DFT results

* SrV3O7 in Pnma: r²SCAN+U heat capacity at constant volume (50 K) 32 J/(mol K), heat capacity at constant volume (100 K) 85 J/(mol K), heat capacity at constant volume (200 K) 160 J/(mol K), heat capacity at constant volume (298 K) 201 J/(mol K), heat capacity at constant volume (600 K) 250 J/(mol K), heat capacity at constant volume (1000 K) 264 J/(mol K)
* Sn7Ag4Sr3 in C2/m: r²SCAN energy above the convex hull 35 meV per atom, atomisation energy per atom 3.20 eV atom⁻¹, total DOS at the Fermi energy 0.35 per eV per atom, unrenormalised electronic heat capacity coefficient 11.6 mJ/(mol K²), ρ 6.91 g/cm3, formation energy E_f calculated with spin–orbit coupling (SOC) -0.366 eV atom⁻¹
* RuZr in R-3m: r²SCAN direction-averaged CLTE at 300 K 6.173 10⁻⁶/K, mean Gruneisen parameter ⟨γ⟩ (300 K) 1.579, isobaric heat capacity Cp at T = 300 K 47.76 J/(mol K), 298.15 K entropy 62.54 J/(mol K)
* Ti3Au2In in P4/mmm: PBEsol+DMFT coefficient of the T-linear term in the electronic heat capacity 26.742 mJ/(mol K²)
* CaAuAl2 in Cmcm: r²SCAN energy above the convex hull 0.0 meV per atom, atomisation energy per atom 3.79 eV atom⁻¹, total DOS at the Fermi energy 0.30 per eV per atom, unrenormalised electronic heat capacity coefficient 2.84 mJ/(mol K²), ρ 6.01 g/cm3, formation energy E_f calculated with spin–orbit coupling (SOC) -0.646 eV atom⁻¹
* Co3IrNb2 in R-3m, lattice parameters set to Zr2IrCo3 values: PBEsol+DMFT coefficient of the T-linear term in the electronic heat capacity 32.862 mJ/(mol K²)
* Mg3Ag in P63/mmc: r²SCAN energy above the convex hull 20 meV per atom, atomisation energy per atom 2.11 eV atom⁻¹, total DOS at the Fermi energy 0.29 per eV per atom, unrenormalised electronic heat capacity coefficient 2.72 mJ/(mol K²), ρ 3.79 g/cm3
* CuCaSrSi3 in Fmmm: r²SCAN energy above the convex hull 4 meV per atom, atomisation energy per atom 4.18 eV atom⁻¹, total DOS at the Fermi energy 0.14 per eV per atom, unrenormalised electronic heat capacity coefficient 1.92 mJ/(mol K²), ρ 3.56 g/cm3
* RhSc5 in C2/m: r²SCAN energy above the convex hull 58 meV per atom, atomisation energy per atom 4.59 eV atom⁻¹, total DOS at the Fermi energy 0.76 per eV per atom, unrenormalised electronic heat capacity coefficient 10.74 mJ/(mol K²), ρ 4.10 g/cm3
* HgAg2SiSe2S2 in Fmm2: r²SCAN lattice vibrational entropy at 50 K 77.6 J/(mol K), lattice vibrational entropy at 100 K 150.4 J/(mol K), lattice vibrational entropy at 200 K 255.2 J/(mol K), lattice vibrational entropy at 298 K 326.4 J/(mol K), lattice vibrational entropy at 600 K 460.0 J/(mol K), lattice vibrational entropy at 1000 K 560.0 J/(mol K)
* RuFe2Sc6 in Immm: r²SCAN energy above the convex hull 85 meV per atom, atomisation energy per atom 4.56 eV atom⁻¹, total DOS at the Fermi energy 0.67 per eV per atom, unrenormalised electronic heat capacity coefficient 14.22 mJ/(mol K²), ρ 4.58 g/cm3
* GaCrTi2 in P4/mmm: r²SCAN energy above the convex hull 66 meV per atom, atomisation energy per atom 4.20 eV atom⁻¹, total DOS at the Fermi energy 0.39 per eV per atom, unrenormalised electronic heat capacity coefficient 3.68 mJ/(mol K²), ρ 6.09 g/cm3
* Cr2Ti2C3N in R-3m, (11-20) surface, 4.4 Å thick layer: PBEsol+DMFT coefficient of the T-linear term in the electronic heat capacity 18.848 mJ/(mol K²)
* V2SnO6 in P-31m: PBEsol+DMFT at 600 K magnetic-ion contribution to the states at the poorer edge of the DMFT gap (0 if there is no gap or a wide band sets it) 0.00 %, electronic heat capacity coefficient by DMFT 55.8 mJ/(mol K²)
* TaRuOsAl in F-43m: r²SCAN energy above the convex hull 0.0 meV per atom, atomisation energy per atom 7.24 eV atom⁻¹, total DOS at the Fermi energy 0.018 per eV per atom, unrenormalised electronic heat capacity coefficient 0.16 mJ/(mol K²), ρ 14.13 g/cm3, formation energy E_f calculated with spin–orbit coupling (SOC) -0.746 eV atom⁻¹
* Ga2PtRuTi2 in P-6m2: PBEsol+DMFT coefficient of the T-linear term in the electronic heat capacity 9.888 mJ/(mol K²)